First-principles data

With r²SCAN+rVV10, we obtain for Ti<sub>4</sub>CNF<sub>4</sub> [#10] a conventional cell volume of 109.6 Å³ and a number of atoms in the cell of 10.